With HSE06 + SOC, we obtain for holes in MgZnTe2 (Pmn21, No. 31) a Seebeck coefficient α for a doping density of 1e+18/cm³ at 900 K of 645 μV/K, a Seebeck coefficient α for a doping density of 1e+19/cm³ at 900 K of 447 μV/K, a Seebeck coefficient α for a doping density of 1e+20/cm³ at 900 K of 254 μV/K and a Seebeck coefficient α for a doping density of 1e+21/cm³ at 900 K of 92 μV/K.
With r2SCAN + SOC, we obtain for electrons in SrSF (Cmce) a Seebeck coefficient α for a doping density of 1e+18/cm³ at 900 K of -804 μV/K, a Seebeck coefficient α for a doping density of 1e+19/cm³ at 900 K of -606 μV/K, a Seebeck coefficient α for a doping density of 1e+20/cm³ at 900 K of -407 μV/K and a Seebeck coefficient α for a doping density of 1e+21/cm³ at 900 K of -203 μV/K.
Calculations on electrons in wurtzite-stannite Ag2HgSnS4 with HSE06 + SOC yield a Seebeck coefficient α for a doping density of 1e+18/cm³ at 900 K of -394 μV/K, a Seebeck coefficient α for a doping density of 1e+19/cm³ at 900 K of -207 μV/K and a Seebeck coefficient α for a doping density of 1e+20/cm³ at 900 K of -75 μV/K.
Calculations on electrons in La6Ge3S14 (P3, No. 143) with HSE06 + SOC yield a Seebeck coefficient α for a doping density of 1e+18/cm³ at 900 K of -642 μV/K, a Seebeck coefficient α for a doping density of 1e+19/cm³ at 900 K of -444 μV/K, a Seebeck coefficient α for a doping density of 1e+20/cm³ at 900 K of -248 μV/K and a Seebeck coefficient α for a doping density of 1e+21/cm³ at 900 K of -80 μV/K.